Computed values

- B1 PbSe: PET-OMAD-S (machine-learned potential) cell volume 227.5 Å³, number of atoms in the cell 8
- Al1 Cu6 in R-3m: PET-MAD-S 1.6 (machine-learned potential) unit cell volume (hexagonal axes) 252.4 Å³, number of atoms in the cell 21
- In1 Te1 in P-6m2: r²SCAN+rVV10 volume of the conventional unit cell (Z = 4) 286.2 Å³
- Au1 Br6 Ta1 in R-3: r2SCAN meta-GGA cell volume V (hexagonal axes, Z = 3) 695.3 Å³
- Cr2 O3 in Immm: rigid-ion Morse (force field) (remark: not the ground state) unit cell volume (10 atoms) 102.0 Å³
- wurtzite MgSe: vdW-DF-cx unit cell volume (4 atoms) 108.2 Å³
- Ag1 La1 Sn1 in P63mc: HSE06 hybrid DFT unit cell volume (6 atoms) 160.3 Å³
- Sr2MgPd4Sb3 in P-4m2: r2SCAN meta-GGA unit cell volume (10 atoms) 228.2 Å³
- wurtzstannite Cu2CdGeS4: HSE06+D3 unit cell volume (Z = 2) 308.6 Å³
- In1 Se1 in Pnnm: r²SCAN50 unit cell volume (8 atoms) 219.7 Å³, volume per atom 27.47 Å³
- Ag8CuIn3 in P3m1: SevenNet-0 (machine-learned potential) unit cell volume 234.1 Å³, number of formula units Z 1, volume per atom 19.51 Å³
- Ag1 Al1 Sn1 Te4 in I-4: r2SCAN meta-GGA volume of the unit cell (14 atoms) 475.3 Å³, volume per atom 33.95 Å³